With LAK, we obtain for Sr₂CuO₂Cl₂ (I4/mmm, #139) (remark: doubtful: it includes the strain energy of another functional's geometry) an energy of formation of -2.45 eV/atom.
With r2SCAN+rVV10, we obtain for KLaS4 (P4/nbm) an energy of formation of -1.49 eV/atom.
With r2SCAN+U+rVV10, we obtain for Rb₂MoIBr₅ (I4mm, #107) an energy of formation of -1.25 eV/atom.
Experimentally, AgGaS2 (I-42d) has a formation enthalpy of -302.8 kJ/mol, or -0.7846 eV/atom (298 K, EMF). Calculations on tetragonal AgGaS₂ with DFT-r2SCAN yield an energy of formation of -0.65 eV/atom.
Calculations on yttrium aluminum germanide (Y₅AlGe₅) (Cmcm, #63) with DFT-r2SCAN yield an energy of formation of -0.90 eV/atom.
With DFT-r2SCAN, we obtain for the La-Pd-Zn compound La₃Pd₄Zn₄ (Immm, #71) an energy of formation of -0.72 eV/atom.
With DFT-r2SCAN, we obtain for the Ca-Mg-Pt compound Ca₄MgPt₃ (I4/mcm, #140) an energy of formation of -0.88 eV/atom.
Calculations on Sc5Ge3 (P63/mcm) with revTPSS yield an energy of formation of -0.95 eV/atom.